| Crystal | Space group | Method | NV (300 K) [cm^-3] | Energy separation to the next valence band of the same spin [eV] | Energy separation between the spin-up and spin-down valence-band maxima [eV] |
|---|---|---|---|---|---|
| Mn5Ti(PO4)6 | P1, triclinic | r2SCAN+U | 9e+19 | 0.24 | 0.15 |
| beta-K2SO4-type Rb2CoCl4 | - | r2SCAN+U+rVV10 | 2.4e+20 | 0.00 | 0.07 |
| KSrPuO4 | Cm | r2SCAN | 2.5e+20 | 0.26 | 0.20 |
| CrP2O7 | P2_1/c, monoclinic | r2SCAN+U | 2.4e+20 | 0.00 | 0.68 |